| formula | space group | theory | formation energy [eV atom⁻¹] |
|---|---|---|---|
| Sc2TiAl | P4/mmm, tetragonal | r2SCAN | -0.24 |